First-principles data

We ran r2SCAN on La₂Cu₄Zn₃Al in P4̄m2, tetragonal and found that its quadrupole coupling size (Al) is 2.16 MHz and its highest NQR line (Al) is 0.648 MHz. We ran r2SCAN+U+rVV10 on Rb2AgVBr6 in C2/m and found that its mean Bader charge (Rb) is 0.87 e, its mean Bader charge (Ag) is 0.51 e, its mean Bader charge (V) is 1.63 e and its mean Bader charge (Br) is -0.65 e. We ran an estimate of Ce³⁺'s light (r2SCAN+U ΔSCF and a learned potential's force constants, scaled to measurement) on SrAlSiN₃ in Cc, monoclinic and found that its estimated energy of Ce³⁺'s 5d-4f emission is 2.34 eV. We ran r2SCAN on MnPt₉Zn₂ in P4/mmm, tetragonal and found that its shear modulus is 80.2 GPa, its Young's modulus is 216 GPa, its Poisson ratio is 0.35, its density is 18.1 g/cm³, its hydrostatic bulk modulus is 232 GPa and its universal anisotropy index is 0.44. We ran r2SCAN on La₃ZrP₅ in P6₃/mcm, hexagonal and found that its unscreened plasma energy of free electrons is 3.34 eV, its least unscreened plasma energy over polarisations is 1.89 eV, its lowest plasmon is 15.42 eV, its sunlight absorbed by an opaque piece is 56 %, its daylight through a 10 nm film is 30 % and its width of hyperbolic range is 0.15 eV. We ran r2SCAN on BaCaPd2 in R-3m and found that its field gradient Vzz (Ba) is -4.84 ×10²¹ V/m², its field gradient's asymmetry (Ba) is 0.00, its quadrupole coupling size (Ba) is 27.6 MHz, its highest NQR line (Ba) is 13.8 MHz, its field gradient Vzz (Ca) is 4.79 ×10²¹ V/m² and its field gradient's asymmetry (Ca) is 0.00. When YZrAl₂ in Pmmm, orthorhombic is calculated with r2SCAN, the shear modulus is 47.7 GPa, the Young's modulus is 120 GPa, the Poisson ratio is 0.25, the density is 4.58 g/cm³, the hydrostatic bulk modulus is 80.1 GPa and the universal anisotropy index is 1.6. When ScZr₂N₃ in C2/m, monoclinic (spin-orbit: if heavy) is calculated with r2SCAN, the phonon-limited resistivity at 300 K along the best direction in r2SCAN, with any correction for spin-orbit coupling is 15.85 μΩ cm, the ratio of the highest to the lowest resistivity by direction in r2SCAN, with any correction for spin-orbit coupling is 1.17, the phonon-limited resistivity at 77 K by Ziman's formula in r2SCAN, with any correction for spin-orbit coupling is 1.19 μΩ cm, the rise of the phonon-limited resistivity with temperature at 300 K is 0.454 % per K, the Drude lifetime of the electrons at 300 K in r2SCAN, with any correction for spin-orbit coupling is 7.0 fs and the plasma energy in r2SCAN, with any correction for spin-orbit coupling is 6.41 eV. We ran r2SCAN on In₂GeS in I4̄2d, tetragonal and found that its lattice thermal conductivity in its best direction at 300 K by the Boltzmann equation in r2SCAN is 8.15 W/(m K). We ran r2SCAN on CsTi₃O(PO₄)(P₂O₇)₂ in Cm, monoclinic and found that its electron density of states mass is 15 m_e, its effective density of conduction states at 300 K is 1.4e+21 per cm³, its distance to the next conduction band is 0.00 eV, its hole mass is 5.2 m_e, its hole density of states mass is 7.0 m_e and its effective density of valence states at 300 K is 4.6e+20 per cm³. We ran r2SCAN+rVV10 on C13H9F4I2NOS in P21 and found that its energy above hull is 360 meV/atom, its cohesive energy is 4.74 eV/atom, its density is 2.33 g/cm³ and its formation energy with spin-orbit coupling is -0.276 eV/atom. We ran r2SCAN on Ba₂TaVO₆ in I4/mmm, tetragonal and found that its Neel temperature is 104 K, its mean field temperature is 138 K, its Curie Weiss temperature is -148 K, its magnon bandwidth is 38 meV, its fastest magnon speed is 23 km/s and its slowest magnon speed is 16 km/s. We ran r2SCAN on La₈Co₃Rh in Cm, monoclinic and found that its elastic constant (C44) is 13.9 GPa, its elastic constant (C55) is 13.3 GPa, its elastic constant (C66) is 12.7 GPa, its elastic constant (C15) is -1.0 GPa, its elastic constant (C25) is -0.3 GPa and its elastic constant (C35) is 0.9 GPa. We ran r2SCAN on CoNiPt in Imm2, orthorhombic and found that its states at the Fermi level per eV per atom of its element (Co 3d) is 0.87, its states at the Fermi level per eV per atom of its element (Ni 3d) is 0.65 and its states at the Fermi level per eV per atom of its element (Pt 5d) is 0.31. When S_F in Ca₅(BO₃)₃F in Cm, monoclinic is calculated with r2SCAN with HSE06 band edges, the transition level above valence band (+1/0) is 1.53 eV, the transition level below conduction band (+1/0) is 4.51 eV, the transition level above valence band (0/-1) is 1.72 eV and the transition level below conduction band (0/-1) is 4.32 eV. When Zr₄AgZn₅ in P4/mmm, tetragonal is calculated with r2SCAN, the electrons per atom (filled shells, Zr 4d) is 3.5, the band centre from the Fermi level (filled shells, Zr 4d) is -1.82 eV, the electrons per atom (filled shells, Ag 4d) is 9.8, the band centre from the Fermi level (filled shells, Ag 4d) is -5.41 eV, the electrons per atom (filled shells, Zn 3d) is 9.9 and the band centre from the Fermi level (filled shells, Zn 3d) is -7.50 eV. We ran r2SCAN on BaLa₅Zn₆ in Cmmm, orthorhombic and found that its mean Bader charge (Ba) is 0.97 e, its mean Bader charge (La) is 1.14 e and its mean Bader charge (Zn) is -1.11 e. We ran WC on B4 MgSe and found that its electron effective mass is 0.18 electron masses. We ran r2SCAN on LiSc2BiO6 in R3 and found that its volume is 12.0 Å³ per atom. We ran HSE06 on neutral Oᵢ in Ti₂VO₅ in C2/c, monoclinic (32-atom cell) (remark: doubtful) and found that its computed widest gap near the Fermi level is 1.106 eV, its computed gap between filled and empty levels is 1.106 eV, its net spin moment of the cell is 8 μB and its largest spin moment on one atom is 2.283 μB. When Eu₂P₃O₁₀ in Cm, monoclinic is calculated with r2SCAN, the plasma frequency is 0.09 eV, the rms Fermi velocity is 0.06 ×10⁵ m/s, the resistivity times mean free path is 359 ×10⁻¹⁶ Ω m², the lowest plasma frequency is 0.05 eV, the highest plasma frequency is 0.12 eV and the resistivity times mean free path along best axis is 230 ×10⁻¹⁶ Ω m². When La₂AgAu in P2₁/m, monoclinic is calculated with r2SCAN, the volume is 28.2 Å³ per atom. We ran r2SCAN+rVV10 with HSE06 band edges on Cr (110)/YAlO₃ (100) and found that its electron barrier is 2.55 eV. We ran r2SCAN + spin-orbit coupling on tetragonal K₂TeBr₆ and found that its valence spin splitting is 0.00 meV, its valence spin splitting coefficient α is 0.00 eV Å, its conduction spin splitting is 0.00 meV and its conduction spin splitting coefficient α is 0.00 eV Å.